Calculated properties

InPd3 [Pmmn, #59] was studied in DFT-r2SCAN, where its field gradient Vzz (In) equals -1.46 ×10²¹ V/m², its field gradient's asymmetry (In) equals 0.08, its quadrupole coupling size (In) equals 27.3 MHz and its highest NQR line (In) equals 4.55 MHz.
BaBiPtSb [Cmcm, #63] was studied in r2SCAN+rVV10, where its field gradient Vzz (Ba) equals -0.85 ×10²¹ V/m², its field gradient's asymmetry (Ba) equals 0.73, its quadrupole coupling size (Ba) equals 4.85 MHz, its highest NQR line (Ba) equals 2.63 MHz, its field gradient Vzz (Bi) equals -68.6 ×10²¹ V/m² and its field gradient's asymmetry (Bi) equals 0.67.
AsHf9Mo4 [P6_3/mmc, #194] was studied in DFT-r2SCAN, where its field gradient Vzz (As) equals -7.08 ×10²¹ V/m², its field gradient's asymmetry (As) equals 0.00, its quadrupole coupling size (As) equals 53.2 MHz and its highest NQR line (As) equals 26.6 MHz.
Within DFT-r2SCAN, CoIrPt6 [I4/mmm, #139] is found to have a field gradient Vzz (Co) of -3.63 ×10²¹ V/m², a field gradient's asymmetry (Co) of 0.00, a quadrupole coupling size (Co) of 36.9 MHz and a highest NQR line (Co) of 7.90 MHz.
Within DFT-r2SCAN, α-BiO5PbV is found to have a field gradient Vzz (Pb) of -17.4 ×10²¹ V/m², a field gradient's asymmetry (Pb) of 0.43, a field gradient Vzz (Bi) of -67.0 ×10²¹ V/m², a field gradient's asymmetry (Bi) of 0.29, a quadrupole coupling size (Bi) of 684 MHz and a highest NQR line (Bi) of 113 MHz.
Within r2SCAN+U, CoCuF6Tl2 [I4/mmm, #139] is found to have a field gradient Vzz (Co) of 8.66 ×10²¹ V/m², a field gradient's asymmetry (Co) of 0.46, a quadrupole coupling size (Co) of 87.9 MHz and a highest NQR line (Co) of 18.4 MHz.
Within DFT-r2SCAN, Ca2Cu4Ga3Zn [P-4m2, #115] is found to have a field gradient Vzz (Ca) of 0.49 ×10²¹ V/m², a field gradient's asymmetry (Ca) of 0.22, a quadrupole coupling size (Ca) of 0.480 MHz, a highest NQR line (Ca) of 0.102 MHz, a field gradient Vzz (Zn) of 2.14 ×10²¹ V/m² and a field gradient's asymmetry (Zn) of 0.00.
Within DFT-r2SCAN, HfNiPdAl [P63mc] is found to have a field gradient Vzz (Hf) of -17.4 ×10²¹ V/m², a field gradient's asymmetry (Hf) of 0.00, a quadrupole coupling size (Hf) of 1422 MHz, a highest NQR line (Hf) of 305 MHz, a field gradient Vzz (Ni) of -3.02 ×10²¹ V/m² and a field gradient's asymmetry (Ni) of 0.00.
Within r2SCAN+rVV10, C15H19IN2O4S2 [P1] is found to have a field gradient Vzz (I) of 4.74 ×10²¹ V/m², a field gradient's asymmetry (I) of 0.66, a quadrupole coupling size (I) of 78.8 MHz and a highest NQR line (I) of 22.1 MHz.
Within DFT-r2SCAN, Ca2InSn [P4/mmm, #123] is found to have a field gradient Vzz (Ca) of -0.84 ×10²¹ V/m², a field gradient's asymmetry (Ca) of 0.03, a quadrupole coupling size (Ca) of 0.829 MHz, a highest NQR line (Ca) of 0.178 MHz, a field gradient Vzz (In) of -16.3 ×10²¹ V/m² and a field gradient's asymmetry (In) of 0.00.
Within DFT-r2SCAN, CoIr2Rh2 [Immm, #71] is found to have a field gradient Vzz (Co) of 2.17 ×10²¹ V/m², a quadrupole coupling size (Co) of 22.0 MHz, a highest NQR line (Co) of 4.63 MHz and a field gradient Vzz (Rh) of 1.16 ×10²¹ V/m².
Within DFT-r2SCAN, calcium tungsten oxide [I4_1/amd, #141] is found to have a field gradient Vzz (O) of 1.54 ×10²¹ V/m², a field gradient's asymmetry (O) of 0.66, a quadrupole coupling size (O) of 0.953 MHz and a highest NQR line (O) of 0.267 MHz.